First-principles data

Ni(111) on ZrO2(101) (tetragonal zirconia structure); r2SCAN+rVV10 (remark: this method failed a lab check: a work of adhesion's change between two substrates); work of separation (WoS): 1.47 J/m2; interfacial work of adhesion (bounded above by 2γ of the metal): 1.47 J/m2; Young's contact angle: 114 degrees [lab value: Ni on ZrO2: work of adhesion = 0.9 J/m² (liquid metal)]